Simulation summary

Q: What does r2SCAN+rVV10 give for La4SnS3 in I4/mmm?
A: The ε_2^inter(3 eV) is 5.6 and the ε_2^inter(5 eV) is 5.5.

Task: estimate the r2SCAN with spin–orbit coupling result for electrons in thallium(I) perchlorate (TlClO4) in Pnma.
Answer: Seebeck coefficient at 900 K and a carrier concentration of 1e+18 cm⁻³ -719 μV/K, Seebeck coefficient at 900 K and a carrier concentration of 1e+19 cm⁻³ -521 μV/K, Seebeck coefficient at 900 K and a carrier concentration of 1e+20 cm⁻³ -325 μV/K and Seebeck coefficient at 900 K and a carrier concentration of 1e+21 cm⁻³ -140 μV/K

Q: What does r2SCAN with spin–orbit coupling give for HgZnSe2 in Cm (remark: The undoped crystal's own electrons and holes change the coefficient by 10 μV/K or more up to 10¹⁸ per cm³ at 600 K and up to 10¹⁹ at 900 K, and the second set's often at heavier doping and lower temperature too. Those values, of which some even have their sign reversed, hang on the gap, and on giving electrons and holes the same relaxation time. r2SCAN usually makes a gap too narrow. HSE06 gives these bands a gap of 0.84 eV)?
A: The Seebeck coefficient S of the undoped material in its most conductive direction at room temperature is -310 μV/K, the Seebeck coefficient S of the undoped material in its most conductive direction at 600 K is -182 μV/K, the Seebeck coefficient S of the undoped material in its most conductive direction at 900 K is -125 μV/K, the undoped Seebeck coefficient along the second-best conducting direction at room temperature is -546 μV/K, the undoped Seebeck coefficient along the second-best conducting direction at 600 K is -272 μV/K and the undoped Seebeck coefficient along the second-best conducting direction at 900 K is -185 μV/K.

Task: estimate the r2SCAN result for Ba4Ta2S9 in Imm2.
Answer: volume 28.3 Å³ per atom

Q: What does r2SCAN+rVV10 give for Cs2In2Bi2O in C2/m?
A: The calculated SOC-corrected minimum direct gap is 0.22 eV.

Task: estimate the r2SCAN result for PaCr2B6 in Immm.
Answer: d_NN(B–B) 1.73 angstrom, distance between the nearest chromium and boron atoms 2.09 angstrom and distance between the nearest protactinium and boron atoms 2.76 angstrom

Task: estimate the SevenNet-l3i5 (machine-learned potential) result for Pb2ZrTaO6 in Fm-3m.
Answer: polycrystalline longitudinal sound velocity 5.022 km s⁻¹, S-wave velocity of the polycrystalline material 2.482 km s⁻¹ and Θ_D (elastic) 341.6 K

Q: What does r2SCAN+rVV10 with HSE06 band edges give for N at the As position in Ba2SrAs4 in Fdd2 (16b site (0.09, 0.33, 1.0))?
A: The emission FWHM at room temperature for electron capture in charge state +1 is 0.31 eV.

Task: estimate the r2SCAN+U+rVV10 result for KSn2VCl8 in P-1.
Answer: number of electrons in occupied 3p states per K atom 6.0, VBM-referenced center of mass of the occupied K 3p partial DOS -12.48 eV, number of electrons in occupied 5s states per Sn atom 1.9, VBM-referenced center of mass of the occupied Sn 5s partial DOS -4.58 eV, number of electrons in occupied 5p states per Sn atom 1.4 and number of electrons in occupied 3d states per V atom 3.4

Q: What does r2SCAN give for Fe2Co7Al2B8 in I-4m2?
A: The volume is 8.4 Å³ per atom.

Q: What does r2SCAN give for the (10-11) surface of Mn3C2 in R-3c (ending in Mn over C, Mn and C)?
A: The workfunction is 4.18 eV.

Task: estimate the HSE06 result for O at the Sb position in chalcopyrite ZnSiSb2.
Answer: (1-/1+) transition level above the valence band 0.60 eV, (1-/1+) transition level below the conduction band 0.58 eV, (3-/1-) transition level above the valence band 1.06 eV and (3-/1-) transition level below the conduction band 0.11 eV

Q: What does r2SCAN give for HfTa2Sb in Cmcm?
A: The rigidity modulus is 52.0 GPa, the Young's modulus is 141 GPa, the Poisson ratio is 0.36, the crystallographic density D_x is 13.8 g/cm3, the bulk modulus is 162 GPa and the universal elastic anisotropy index is 1.7.

Task: estimate the HSE06+D3(BJ) result for a sheet of PtNiS4 in P2/m (number of layers: 2).
Answer: calculated E_gap 0.67 eV

Task: estimate the r2SCAN result for praseodymium disilicide (PrSi2) in I41/amd.
Answer: ρλ product along the least favorable axis 14.1 ×10⁻¹⁶ Ω m²

Q: What does PBEsol give for Sr6SiGeO2 in Imm2?
A: The volume is 24.9 Å³ per atom.

Q: What does r2SCAN give for FeAl6Si2 in P-62m?
A: The incompressibility is 102 GPa.

Q: What does WC give for Ca2Au4GaGe3 in P-4m2 (remark: doubtful: the average over energy may be far from the value at the Fermi level itself, and can even change the other way)?
A: The density of states within about 0.2 eV of the Fermi energy is 0.415 states/eV per atom.

Q: What does HSE06 give for AgFeF5 in C2/c?
A: The calculated E_gap is 2.79 eV.

Q: What does r2SCAN+U give for LiFe(SeO3)2 in I-42d?
A: The number of electrons in occupied 3d states per Fe atom is 5.6, the VBM-referenced center of mass of the occupied Fe 3d partial DOS is -5.53 eV, the number of electrons in occupied 4p states per Se atom is 2.1, the VBM-referenced center of mass of the occupied Se 4p partial DOS is -4.57 eV, the number of electrons in occupied 2p states per O atom is 5.0 and the VBM-referenced center of mass of the occupied O 2p partial DOS is -2.52 eV.

Task: estimate the r2SCAN result for spinel CuInSnS4 in Imma (at T = 600 K).
Answer: lattice thermal conductivity along the a axis within a single 100 nm grain 1.5 W/m-K, lattice thermal conductivity along the b axis within a single 100 nm grain 1.2 W/m-K and lattice thermal conductivity κ_L of an individual 100 nm crystallite along the c axis 1.3 W/m-K

Q: What does r2SCAN+rVV10 give for a-Al0.65Si0.35O1.218N0.305 (remark: a learned potential made the glass)?
A: The mass density ρ_m is 3.00 g/cm3.

Q: What does r2SCAN give for TiNbB3 in Cmcm (remark: metallic, and in good metals electrons carry most of the heat)?
A: The B/G is 1.13, the longitudinal speed of sound is 9.89 km s⁻¹, the shear wave velocity is 6.30 km s⁻¹, the average elastic wave velocity v_m is 6.92 km s⁻¹, the Debye temperature θ_D is 967 K and the lower limit of lattice thermal conductivity is 2.8 W/m-K.

Task: estimate the HSE06 result for TiNbO4 in C2/m.
Answer: max abs(m) in Ti atomic spheres 0.64 μB

Task: estimate the r2SCAN result for Ag4In3 in I4/mmm.
Answer: ε_2^inter(0.5 eV) 110, ε_2^inter(0.75 eV) 75, ε_2^inter(1 eV) 41, ε_2^inter(1.25 eV) 29, ε_2^inter(1.5 eV) 26 and ε_2^inter(2 eV) 19

Q: What does PET-OMat-S (machine-learned potential) give for MgHgZn2Te4 in I-4?
A: The lowest q = 0 optical phonon frequency ν_opt (minus sign if imaginary) is 37.77 cm⁻¹, the average lattice thermal conductivity at room temperature is 2.413 W/m-K, the lattice thermal conductivity perpendicular to the c axis at room temperature is 2.611 W/m-K, the c-axis lattice thermal conductivity at room temperature is 2.017 W/m-K and the mean κ_lat of the monoisotopic crystal at room temperature is 2.445 W/m-K.

Q: What does LDA give for SrMgPd2Zn in I-4m2?
A: The calculated E_gap is 0.00 eV.

Q: What does Stillinger-Weber (force field) give for CdZn2STe2 in I-4m2 (-3% [001] uniaxial strain)?
A: The lowest q = 0 optical phonon frequency ν_opt (minus sign if imaginary) is 71.99 cm⁻¹.

Q: What does r2SCAN give for Hf2W3Si4 in P21/c?
A: The d_NN(Si–Si) is 2.46 angstrom, the distance between the nearest tungsten and silicon atoms is 2.47 angstrom and the distance between the nearest hafnium and silicon atoms is 2.69 angstrom.

Q: What does r2SCAN give for MgIr2Zn6 in R-3m?
A: The R(450 nm) is 43 %, the R(550 nm) is 43 %, the R(633 nm) is 50 % and the R(650 nm) is 50 %.

Task: estimate the r2SCAN+rVV10 result for R-3m PdCoO2(01-12) on F-43m BP(111)B.
Answer: minimum interfacial distance 1.41 angstrom and interfacial dipole -0.23 eV

Task: estimate the r2SCAN result for Ca2La2MgTi3O12 in P1.
Answer: largest linear electro-optic coefficient 53.8 pm/V, maximum n³r 616 pm/V and maximum n³r/ε with ε along the applied field 5.75 pm/V